DFT results

Task: estimate the r2SCAN result for orthorhombic Zn3AuLa2 (Fmmm).
Answer: DOS at E_F with SOC 0.77 per eV per atom

Q: What does r2SCAN give for monoclinic TaSnSe2 (C2)?
A: The DOS at E_F with SOC is 0.35 per eV per atom.

Q: What does r2SCAN give for CaPt2In5 (Immm)?
A: The DOS at E_F with SOC is 0.29 per eV per atom.

Q: What does r2SCAN give for monoclinic Au4Cu5Mn (C2/m)?
A: The DOS at E_F with SOC is 0.29 per eV per atom.

Task: estimate the r2SCAN result for Hf4Fe3Pd (Pmmm).
Answer: DOS at E_F with SOC 0.54 per eV per atom

Task: estimate the r2SCAN result for cubic GaWNb6 (Pm-3).
Answer: DOS at E_F with SOC 0.67 per eV per atom

Task: estimate the r2SCAN result for tetragonal Al9HfY2 (P4/mmm).
Answer: DOS at E_F with SOC 0.24 per eV per atom and cohesive energy including spin-orbit coupling 4.31 eV/atom

Task: estimate the r2SCAN result for cubic Hf4AlS8 (F-43m).
Answer: DOS at E_F with SOC 0.32 per eV per atom and cohesive energy including spin-orbit coupling 5.57 eV/atom

Task: estimate the r2SCAN result for monoclinic Ti5HfC6 (C2/m).
Answer: DOS at E_F with SOC 0.13 per eV per atom and cohesive energy including spin-orbit coupling 7.21 eV/atom

Q: What does r2SCAN give for tetragonal Al3Ir4Nb (P4/mmm)?
A: The DOS at E_F with SOC is 0.22 per eV per atom and the cohesive energy including spin-orbit coupling is 6.29 eV/atom.

Q: What does r2SCAN give for trigonal Ti10BSb6 (P-31m)?
A: The DOS at E_F with SOC is 0.67 per eV per atom.

Q: What does r2SCAN give for tetragonal Ga4Pt3NiY2 (P-4m2)?
A: The DOS at E_F with SOC is 0.50 per eV per atom.

Task: estimate the r2SCAN result for rhombohedral AlAu4Mg2Ba (R-3m).
Answer: DOS at E_F with SOC 0.41 per eV per atom

Task: estimate the r2SCAN result for orthorhombic Sn2IrSc (Cmcm).
Answer: DOS at E_F with SOC 0.39 per eV per atom

Q: What does r2SCAN give for cubic Al4Pt13La6 (Im-3m)?
A: The DOS at E_F with SOC is 0.27 per eV per atom and the cohesive energy including spin-orbit coupling is 5.71 eV/atom.

Q: What does r2SCAN give for rhombohedral UCr6S8 (R-3)?
A: The DOS at E_F with SOC is 0.26 per eV per atom.